DFT results

B20 rhodium germanide by DFT (PBEsol) -> ρ_max/ρ_min over crystal directions 1.00, phonon-limited electrical resistivity at 300 K in the lowest-resistivity direction 65.54 micro-ohm cm, square-wire resistivity ρ (w = 8 nm, T = 300 K) 154.3 micro-ohm cm, Drude relaxation time at 300 K 31.7 fs, Drude plasma frequency ω_p from PBEsol 1.54 eV, ρ_ph(77 K) from Ziman's resistivity formula 11.13 micro-ohm cm